Computed values

Compound; Symmetry; System; Theory; Result
Pb₄ZrTi₃O₁₂; I4mm; Pb on the Zr site, growth conditions giving the lowest defect formation energy; r²SCAN with HSE06 band edges; "formation energy with Fermi level at valence band top (charge -1) 3.00 eV; formation energy with Fermi level at valence band top (charge -2) 4.68 eV"
NaTl₂GaF₆; P3̄m1; -; PBEsol; "lowest optical phonon at the zone centre (negative if imaginary) 25.02 cm⁻¹; mean electronic relative permittivity 2.558; long-wavelength refractive index (mean over directions) 1.599; birefringence (extraordinary less ordinary index) -0.157"